We ran PET-OMAD-S+D3(BJ) (machine-learned potential) on C<sub>3</sub>Br<sub>5</sub>AuClN (space group P2<sub>1</sub>/m) (remark: doubtful: the cell's symmetry or starting geometry may have kept it from a lower structure) and found that its cell volume V (Z = 2) is 502.2 Å³.

When pyrite-type RhSe2 (space group Pa-3) is calculated with r2SCAN+D3, the conventional cell volume (12 atoms) is 217.9 Å³.

When monoclinic zinc tungsten oxide is calculated with GGA-PBE, the unit cell volume is 136.8 Å³ and the number of atoms in the cell is 12.

We ran GGA-PBE on NiCo<sub>7</sub>Fe<sub>8</sub> (space group P4/mmm) and found that its cell volume (16 atoms) is 183.5 Å³ and its volume per atom is 11.47 Å³.